{"formula": "As4Ca3Cu3O16", "sg": "C2, #5", "xc": "DFT-r2SCAN", "barrier height for polarisation switching, upper bound [meV/atom]": 148, "upper bound to the double-well depth of the polar distortion [meV/atom]": 148, "upper bound on the theoretical polarization switching field [MV/cm]": 55.2, "energy difference ΔE (non-polar reference minus polar structure) [meV/atom]": 148}